Task: estimate the dielectric-dependent PBE0 result for the interface between amorphous In<sub>0.5</sub>Mg<sub>0.5</sub>O<sub>0.76</sub>N<sub>0.33</sub> and GaN (remark: a learned potential made the glass).
Answer: computed insulator gap 2.050 eV